Computed values

compound, symmetry, functional, result
MgSc₂Ga₂, P4/mbm, DFT-PBEsol, unit cell volume 194.0 Å³; number of atoms in the cell 10
SrAg₃SF, P4/nmm, DFT-r2SCAN, unit cell volume 220.1 Å³; number of atoms in the cell 12; volume per atom 18.34 Å³
CdMg₂S₂Se, Cm, WC, volume of the conventional unit cell (12 atoms) 298.1 Å³; volume per atom 24.85 Å³
V4Re3, R-3m, DFT-r2SCAN, "conventional cell volume (hexagonal axes, 21 atoms) 288.6 Å³"
KFeO2, Ima2, DFT-r2SCAN, cell volume (Z = 4) 253.0 Å³; volume per atom 15.81 Å³
KPb₂BiSe₄, R-3m, DFT-r2SCAN, unit cell volume (hexagonal axes) 732.0 Å³; number of atoms in the cell 24
ZnMg, R-3m, DFT-PBEsol, cell volume V (hexagonal axes) 219.2 Å³; number of formula units Z 6; volume per atom 18.27 Å³
Mg₅ZnO₆, R3, r2SCAN+D4, "unit-cell volume (hexagonal axes, Z = 3) 421.6 Å³"
Sn₂SSe₃, P3m1, PBE+D3(BJ), volume of the unit cell 148.7 Å³; number of formula units Z 1
C₁₀H₁₅N₅O₄, P2₁, r2SCAN+rVV10, volume of the unit cell (68 atoms) 558.3 Å³
ScGaAlN₃, I4mm, DFT (LDA), volume of the unit cell (12 atoms) 114.4 Å³
YLuSi₂O₇, C2, PET-OMat-S (machine-learned potential), unit cell volume (Z = 2) 285.8 Å³
TiNiGe, Pnma, DFT-PBEsol, unit cell volume 162.1 Å³; number of atoms in the cell 12; volume per atom 13.51 Å³
Mg₃CrO₄F, I4/mcm, PBE+U, cell volume 377.6 Å³; number of atoms in the cell 36
CsAgH2, R-3m, PET-OMat-S (machine-learned potential), "unit-cell volume (hexagonal axes, 12 atoms) 214.4 Å³; volume per atom 17.87 Å³"
fcc iridium, Fm-3m, revTPSS, unit cell volume (4 atoms) 56.00 Å³
HfSiO4, F-43m, DFT-PBE, unit cell volume 564.3 Å³; number of formula units Z 4
bismuth oxytelluride, I4/mmm, DFT-r2SCAN, conventional cell volume (Z = 2) 203.8 Å³
GeSiO₄, Pc, DFT-PBEsol, unit cell volume 186.5 Å³; number of formula units Z 2; volume per atom 15.54 Å³
wurtzite InAs, P63mc, DFT-PBE, volume of the unit cell (4 atoms) 118.6 Å³; volume per atom 29.64 Å³
europium manganite, Pnma, BEEF-vdW, unit cell volume 232.2 Å³; number of atoms in the cell 20
Mg₂TaPd₉, P4/mmm, DFT-r2SCAN, unit-cell volume (12 atoms) 182.6 Å³; volume per atom 15.22 Å³
CsRbGeCl₄, I4mm, r2SCAN+rVV10, unit cell volume (Z = 2) 449.7 Å³
AgTaNbS₄, P3m1, r2SCAN+rVV10, unit cell volume (7 atoms) 131.0 Å³
SrPdN, P6₃/mmc, DFT-r2SCAN, unit cell volume (6 atoms) 101.2 Å³
LiAg₂NbSe₂S₂, P2, PBE0, unit-cell volume (8 atoms) 234.7 Å³
zirconium oxide, P4₂/nmc, DFT-r2SCAN, volume of the conventional unit cell 67.81 Å³; number of atoms in the cell 6
TiVIr6, P-6m2, DFT-PBEsol, cell volume V 110.8 Å³; number of atoms in the cell 8
ThIr₂O₆, P-31m, DFT-r2SCAN, volume of the unit cell (Z = 1) 117.9 Å³
SnSe2, Fd-3m, rSCAN, unit cell volume (48 atoms) 1307 Å³
yttrium zirconate, Fd-3m, r2SCAN+rVV10, unit-cell volume (Z = 8) 1147 Å³
gallium monosulfide, Fm-3m, DFT (LDA), conventional cell volume (8 atoms) 134.7 Å³